Calculated properties

1. K$_2$GdIrO$_6$ [Fm$\bar{3}$m]: r2SCAN meta-GGA C$_{abs}$/V of a small sphere in water (400–700 nm) 31 μm²/μm³, C$_{abs}$/V of a small sphere in water (700–1350 nm) 4.7 μm²/μm³
2. TiTa$_5$Ru$_6$ [Immm]: r2SCAN meta-GGA C$_{abs}$/V of a small sphere in water (400–700 nm) 8.0 μm²/μm³, C$_{abs}$/V of a small sphere in water (700–1350 nm) 3.9 μm²/μm³
3. LaRh2GeN [Cmcm]: r2SCAN meta-GGA C$_{abs}$/V of a small sphere in water (400–700 nm) 21 μm²/μm³, C$_{abs}$/V of a small sphere in water (700–1350 nm) 6.1 μm²/μm³
4. SrAuSi [P213]: r2SCAN meta-GGA C$_{abs}$/V of a small sphere in water (400–700 nm) 17 μm²/μm³, C$_{abs}$/V of a small sphere in water (700–1350 nm) 6.7 μm²/μm³
5. SrYNi$_2$In$_4$ [Amm2]: r2SCAN meta-GGA C$_{abs}$/V of a small sphere in water (400–700 nm) 16 μm²/μm³, C$_{abs}$/V of a small sphere in water (700–1350 nm) 6.5 μm²/μm³
6. V$_2$WMn [P4/mmm]: r2SCAN meta-GGA C$_{abs}$/V of a small sphere in water (400–700 nm) 9.8 μm²/μm³, C$_{abs}$/V of a small sphere in water (700–1350 nm) 3.4 μm²/μm³
7. Cu$_2$In [Fd$\bar{3}$m]: r2SCAN meta-GGA C$_{abs}$/V of a small sphere in water (400–700 nm) 12 μm²/μm³, C$_{abs}$/V of a small sphere in water (700–1350 nm) 2.5 μm²/μm³
8. YRhZn [Pnma]: r2SCAN meta-GGA C$_{abs}$/V of a small sphere in water (400–700 nm) 14 μm²/μm³, C$_{abs}$/V of a small sphere in water (700–1350 nm) 5.1 μm²/μm³
9. SrLa$_2$Au$_3$ [P4/mmm]: r2SCAN meta-GGA C$_{abs}$/V of a small sphere in water (400–700 nm) 36 μm²/μm³, C$_{abs}$/V of a small sphere in water (700–1350 nm) 7.2 μm²/μm³
10. Nb$_2$PdAu [P4/mmm]: r2SCAN meta-GGA C$_{abs}$/V of a small sphere in water (400–700 nm) 16 μm²/μm³, C$_{abs}$/V of a small sphere in water (700–1350 nm) 3.9 μm²/μm³
11. Mg$_4$Au$_2$Ge [R$\bar{3}$m]: r2SCAN meta-GGA C$_{abs}$/V of a small sphere in water (400–700 nm) 11 μm²/μm³, C$_{abs}$/V of a small sphere in water (700–1350 nm) 3.5 μm²/μm³
12. Mg2Rh5PdB2 [P4/mbm]: r2SCAN meta-GGA C$_{abs}$/V of a small sphere in water (400–700 nm) 18 μm²/μm³, C$_{abs}$/V of a small sphere in water (700–1350 nm) 3.9 μm²/μm³